Simulation summary

MACE-MPA-0 (machine-learned potential) run on Ti₆In₂O (space group P-3m1), initial space group C2/m finished: relative energy E_rel (reference: P-3m1 structure) = 0.00 meV per atom